Crystal	Symmetry	Case	Method	Remark	Result
CsErZnTe3	Cmcm, No. 63	-	r²SCAN+rVV10	-	r.m.s. amplitude of vibration of cesium parallel to the a axis at 298 K 0.144 angstrom; Cs rms displacement from equilibrium along b, ⟨u_b²⟩^(1/2), at 298 K 0.141 angstrom; root-mean-square displacement of cesium along the c axis at 298 K 0.181 angstrom; r.m.s. amplitude of vibration of erbium parallel to the a axis at 298 K 0.101 angstrom; Er rms displacement from equilibrium along b, ⟨u_b²⟩^(1/2), at 298 K 0.131 angstrom; root-mean-square displacement of erbium along the c axis at 298 K 0.104 angstrom
Ba2CuO2Br	R-3m, No. 166	-	r²SCAN+rVV10	-	maximum phonon frequency 688 1/cm; highest Γ-point LO phonon wavenumber 688 1/cm; ⟨ωph⟩ 198 1/cm; θD (from mean phonon frequency) 380 K; maximum phonon gap 215 1/cm; zero-point energy (ZPE) 36.9 meV per atom
α-GaGeTe (0001) with a rhombohedral LaAlO3 (0001) overlayer	-	-	r²SCAN+rVV10 with HSE06 band edges	-	VBO (film − the substrate) -2.57 eV; CBO (film − the substrate) 1.87 eV
Ga5P3Se2S	Pmm2	-	DFT-r2SCAN	-	zz component of the Se electric-field-gradient tensor in its principal axis system -18.1 ×10²¹ V/m²; asymmetry parameter η of the Se EFG tensor 0.10; zz component of the S electric-field-gradient tensor in its principal axis system -14.5 ×10²¹ V/m²; asymmetry parameter η of the S EFG tensor 0.68; absolute value of eQV_zz/h at the sulfur nucleus 24.3 MHz; maximum sulfur nuclear quadrupole resonance (NQR) frequency 13.0 MHz
a-Al-N (50 at.% N, balance Al)	-	Si_Al, mean over sites	DFT-HSE06	this method failed its lab check in oxides; a learned potential made the glass; the carrier often lies away from the defect	transition level ε(+/0) measured from the VBM 2.96 eV; transition level ε(+/0) measured down from the CBM 0.56 eV
dicesium telluride	Pnma, No. 62	-	DFT-PBEsol	-	V/N 50.2 Å³ per atom
La2CrAl3	R-3m, No. 166	-	r²SCAN + SOC	-	orbital contribution to the Cr magnetic moment with spins oriented along the c axis -0.037 μ_B; orbital moment of Cr for a-axis magnetisation -0.026 μ_B
TiCoNiGa	F-43m	-	DFT-r2SCAN	-	μ_0M_s 0.47 T; spin polarization at the Fermi level 90 %
hafnon (hafnium(IV) silicate)	-	Ta_Si	r²SCAN with HSE06 band edges	further charges may be stable	N_unpaired (q = +1) 0.00; N_unpaired (q = 0) 1; N_unpaired (q = -2) 1
a-Si0.64Al0.36O1.82	-	-	DFT-r2SCAN	a learned potential made the glass	static relative permittivity 4.95
Y6Ru5Pd	Immm, No. 71	-	DFT-r2SCAN	-	DOS at EF 0.53 per eV per atom
monoclinic zirconium oxide	P21/c, No. 14	Mg_Zr-H_i complex	DFT-HSE06	-	net spin moment at charge -1 0 μ_B; net spin moment at charge -3 0 μ_B
LaPdZn2Si	Imm2, No. 44	-	DFT (LDA)	-	formation energy per atom -0.63 eV/atom
fcc Cu (110)/hexagonal Mg3BN3 (10-12) Schottky contact	-	-	r²SCAN+rVV10 with HSE06 band edges	this method failed a lab check: a barrier's change between two metals on one substrate	n-type Schottky barrier 0.846 eV; p-type Schottky barrier 1.73 eV
LaOs2Si2	I4/mmm	-	DFT-r2SCAN	-	median phonon energy weighted by contribution to the resistivity at 77 K 13 meV
4H-SiC	P63mc	Cl on C's site next to a vacancy of C	DFT-HSE06	Cl_C–v_C(+1) has rearranged away from the named sites	pair binding energy (Fermi level in the middle of the gap, energy cost of separating the pair) 1.96 eV